Calculated properties

With r2SCAN, we obtain for Ni2 Ru1 Se4 (P-1) a compression modulus of 103 GPa.

With PBEsol, we obtain for Ag7 Au2 Ga2(0 1 0) surface (C2/m) (film 4.0 angstroms in thickness) a calculated band gap of 0.00 eV.

Calculations on Hf_i diffusion in Se1 Zn1 (net charge +4) with r2SCAN (remark: In r2SCAN a form with the displaced host atom further from the guest, or the host further rearranged, lies up to 0.1 eV below the lowest compact form) yield an energy barrier for three-dimensional migration of 0.94 eV.

With r2SCAN+rVV10, we obtain for SrCaMgSbAs (Cmc21) a root mean square displacement (RMSD) of As along the crystallographic a axis at 298 K of 0.091 Å, an rms displacement u_rms of As along [010] at T = 298 K of 0.094 Å and a u_rms of As along c at 298 K of 0.090 Å.